[r2SCAN] MgInAlF6 in P312: mh* (Fröhlich model) = 1.6 mₑ, Frohlich mass (electron) = 0.92 mₑ
[r2SCAN] AuP in Imma: mh* (Fröhlich model) = 0.52 mₑ, Frohlich mass (electron) = 0.23 mₑ